Computed values

| compound | space group | case | functional | result |
|---|---|---|---|---|
| GdRuIrSi2 | I-4m2 | - | r2SCAN meta-GGA | Gd-site V_zz -13.5 ×10²¹ V/m²; (V_xx − V_yy)/V_zz at the Gd site 0.00; Gd quadrupolar coupling magnitude 414 MHz; highest nuclear quadrupole resonance frequency of gadolinium 207 MHz; (V_xx − V_yy)/V_zz at the Ru site 0.01 |
| K2AgSb | Cmcm | electrons | HSE06+SOC | maximum S²σ/τ at room temperature 8.3 ×10¹⁰ W/(m K² s); maximum S²σ/τ at 600 K 25 ×10¹⁰ W/(m K² s); maximum S²σ/τ at 900 K 46 ×10¹⁰ W/(m K² s) |